monoclinic BiLaNa2S3Te (Pm) by DFT (LDA) → cell volume 201.6 Å³, number of atoms in the cell 8
tetragonal Ge2Ir2K (P4/mmm) by DFT-r2SCAN → unit cell volume (10 atoms) 202.5 Å³
trigonal BiO6RuTi (P312) by DFT-r2SCAN → volume of the conventional unit cell (9 atoms) 113.9 Å³
tetragonal CdP4Zn (P41) by DFT-r2SCAN → conventional cell volume 513.4 Å³, number of formula units Z 4